DFT results

We ran r2SCAN+rVV10 on amorphous Si36Al35Y29 oxide (remark: a learned potential made the glass; this method failed its lab check; its conductivities tend to be low) and found that its thermal conductivity (Allen-Feldman, 300 K) is 0.893 W/(m K) and its coefficient of thermal diffusivity at 300 K is 0.412 mm²/s. We ran r2SCAN+rVV10 on InGaAlOx glass (In:Ga:Al = 67:17:16) (remark: a learned potential made the glass; this method failed its lab check; its conductivities tend to be low) and found that its thermal conductivity (Allen-Feldman, 300 K) is 0.769 W/(m K) and its coefficient of thermal diffusivity at 300 K is 0.308 mm²/s. We ran r2SCAN+rVV10 on Zr-La-O-N glass (cation ratio Zr:La = 82:18, N/(N+O) = 0.42) (remark: a learned potential made the glass; this method failed its lab check; its conductivities tend to be low) and found that its thermal conductivity (Allen-Feldman, 300 K) is 0.902 W/(m K) and its coefficient of thermal diffusivity at 300 K is 0.390 mm²/s. When amorphous B49C24H17N10 at 2.634 g/cm³ is calculated with r2SCAN+rVV10 (remark: a learned potential made the glass; the glass is under strong stress; this method failed its lab check; its conductivities tend to be low), the thermal conductivity (Allen-Feldman, 300 K) is 1.77 W/(m K) and the coefficient of thermal diffusivity at 300 K is 0.703 mm²/s. We ran r2SCAN+rVV10 on TaHfOx glass (Ta:Hf = 89:11) (remark: a learned potential made the glass; this method failed its lab check; its conductivities tend to be low) and found that its thermal conductivity (Allen-Feldman, 300 K) is 0.651 W/(m K) and its coefficient of thermal diffusivity at 300 K is 0.296 mm²/s. We ran r2SCAN+rVV10 on Si0.52Ge0.34Al0.14Ox glass (remark: a learned potential made the glass; this method failed its lab check; its conductivities tend to be low) and found that its thermal conductivity (Allen-Feldman, 300 K) is 0.736 W/(m K) and its coefficient of thermal diffusivity at 300 K is 0.407 mm²/s. When Si0.37Ta0.34Hf0.29Ox glass is calculated with r2SCAN+rVV10 (remark: a learned potential made the glass; this method failed its lab check; its conductivities tend to be low), the thermal conductivity (Allen-Feldman, 300 K) is 0.574 W/(m K) and the coefficient of thermal diffusivity at 300 K is 0.285 mm²/s. When Sb–S glass (22 at.% Sb and 78 at.% S) is calculated with r2SCAN+rVV10 (remark: a learned potential made the glass; this method failed its lab check; its conductivities tend to be low), the thermal conductivity (Allen-Feldman, 300 K) is 0.169 W/(m K) and the coefficient of thermal diffusivity at 300 K is 0.122 mm²/s. We ran r2SCAN+rVV10 on HfAlLaOx glass (Hf:Al:La = 79:15:6) (remark: a learned potential made the glass; this method failed its lab check; its conductivities tend to be low) and found that its thermal conductivity (Allen-Feldman, 300 K) is 0.821 W/(m K) and its coefficient of thermal diffusivity at 300 K is 0.328 mm²/s. When Sn0.74Si0.1Al0.09W0.07Ox glass is calculated with r2SCAN+rVV10 (remark: a learned potential made the glass; this method failed its lab check; its conductivities tend to be low), the thermal conductivity (Allen-Feldman, 300 K) is 0.680 W/(m K) and the coefficient of thermal diffusivity at 300 K is 0.296 mm²/s. When Ge–Sb–Se glass (31 at.% Ge, 37 at.% Sb and 32 at.% Se) is calculated with r2SCAN+rVV10 (remark: a learned potential made the glass; this method failed its lab check; its conductivities tend to be low), the thermal conductivity (Allen-Feldman, 300 K) is 0.169 W/(m K) and the coefficient of thermal diffusivity at 300 K is 0.123 mm²/s. We ran r2SCAN+rVV10 on amorphous La61Si20Hf14Ta5 oxide (remark: a learned potential made the glass; this method failed its lab check; its conductivities tend to be low) and found that its thermal conductivity (Allen-Feldman, 300 K) is 0.662 W/(m K) and its coefficient of thermal diffusivity at 300 K is 0.309 mm²/s. When amorphous As17Ge15Sb5Te63 is calculated with r2SCAN+rVV10 (remark: a learned potential made the glass; this method failed its lab check; its conductivities tend to be low), the thermal conductivity (Allen-Feldman, 300 K) is 0.129 W/(m K) and the coefficient of thermal diffusivity at 300 K is 0.108 mm²/s. When Ge–Te–Se glass (16 at.% Ge, 22 at.% Te and 62 at.% Se) is calculated with r2SCAN+rVV10 (remark: a learned potential made the glass; this method failed its lab check; its conductivities tend to be low), the thermal conductivity (Allen-Feldman, 300 K) is 0.131 W/(m K) and the coefficient of thermal diffusivity at 300 K is 0.105 mm²/s. We ran r2SCAN+rVV10 on amorphous Al60Hf40 oxide (remark: a learned potential made the glass; this method failed its lab check; its conductivities tend to be low) and found that its thermal conductivity (Allen-Feldman, 300 K) is 0.970 W/(m K) and its coefficient of thermal diffusivity at 300 K is 0.384 mm²/s. When Ta0.5Ti0.3Nb0.2Ox glass is calculated with r2SCAN+rVV10 (remark: a learned potential made the glass; this method failed its lab check; its conductivities tend to be low), the thermal conductivity (Allen-Feldman, 300 K) is 0.744 W/(m K) and the coefficient of thermal diffusivity at 300 K is 0.335 mm²/s. When Si-Al-O-N glass (cation ratio Si:Al = 89:11, N/(N+O) = 0.35) is calculated with r2SCAN+rVV10 (remark: a learned potential made the glass; this method failed its lab check; its conductivities tend to be low), the thermal conductivity (Allen-Feldman, 300 K) is 1.05 W/(m K) and the coefficient of thermal diffusivity at 300 K is 0.556 mm²/s. When SiPOx glass (Si:P = 95:5) is calculated with r2SCAN+rVV10 (remark: a learned potential made the glass; this method failed its lab check; its conductivities tend to be low), the thermal conductivity (Allen-Feldman, 300 K) is 0.898 W/(m K) and the coefficient of thermal diffusivity at 300 K is 0.549 mm²/s. We ran r2SCAN+rVV10 on silicon-boron-carbon glass (5 at.% Si, 15 at.% B and 80 at.% C, 2.995 g/cc) (remark: a learned potential made the glass; this method failed its lab check; its conductivities tend to be low) and found that its thermal conductivity (Allen-Feldman, 300 K) is 1.87 W/(m K) and its coefficient of thermal diffusivity at 300 K is 0.848 mm²/s. When Ge–As–Sb–Se glass (12 at.% Ge, 23 at.% As, 25 at.% Sb and 40 at.% Se) is calculated with r2SCAN+rVV10 (remark: a learned potential made the glass; this method failed its lab check; its conductivities tend to be low), the thermal conductivity (Allen-Feldman, 300 K) is 0.150 W/(m K) and the coefficient of thermal diffusivity at 300 K is 0.111 mm²/s. We ran r2SCAN+rVV10 on Si0.7Al0.3Ox glass (remark: a learned potential made the glass; this method failed its lab check; its conductivities tend to be low) and found that its thermal conductivity (Allen-Feldman, 300 K) is 0.975 W/(m K) and its coefficient of thermal diffusivity at 300 K is 0.540 mm²/s. When amorphous Ge26Ag7Se45Te22 is calculated with r2SCAN+rVV10 (remark: a learned potential made the glass; this method failed its lab check; its conductivities tend to be low), the thermal conductivity (Allen-Feldman, 300 K) is 0.147 W/(m K) and the coefficient of thermal diffusivity at 300 K is 0.111 mm²/s. We ran r2SCAN+rVV10 on Ge–Sb–S glass (14 at.% Ge, 37 at.% Sb and 49 at.% S) (remark: a learned potential made the glass; this method failed its lab check; its conductivities tend to be low) and found that its thermal conductivity (Allen-Feldman, 300 K) is 0.173 W/(m K) and its coefficient of thermal diffusivity at 300 K is 0.125 mm²/s. When Hf0.5Si0.4Nb0.1Ox glass is calculated with r2SCAN+rVV10 (remark: a learned potential made the glass; this method failed its lab check; its conductivities tend to be low), the thermal conductivity (Allen-Feldman, 300 K) is 0.665 W/(m K) and the coefficient of thermal diffusivity at 300 K is 0.309 mm²/s.